Simulation summary

crystal & space group & functional & result \\
\hline
RbIn2GaI4 & P2/m & DFT (r2SCAN) & unit cell volume 344.4 Å³; number of formula units Z 1 \\
tetragonal Ru$_{2}$SnPb$_{3}$O$_{9}$ & P4/mmm & MACE-MPA-0 (machine-learned potential) & volume of the unit cell 198.9 Å³; number of formula units Z 1 \\